When C₇H₄AgBrO₃ (P2₁/c) is calculated with HSE06 hybrid DFT, the calculated layer band gap is 4.08 eV.